Computed values

| Formula | Symmetry | Method | Bulk modulus [GPa] |
|---|---|---|---|
| MnFeZnAl | Pmmm | PET-OMat-S (machine-learned potential) | 121 |
| LuZrN2 | P4/mmm | PBEsol | 230 |